Calculations on CaPtAl4 (space group Cmcm) with DFT (r2SCAN) yield a field gradient Vzz (Ca) of 2.49 ×10²¹ V/m², a field gradient's asymmetry (Ca) of 0.13, a quadrupole coupling size (Ca) of 2.46 MHz and a highest NQR line (Ca) of 0.526 MHz.